Simulation summary

Ni3Sn-type La3Al (space group P63/mmc) / r²SCAN / heat of formation -0.26 eV per atom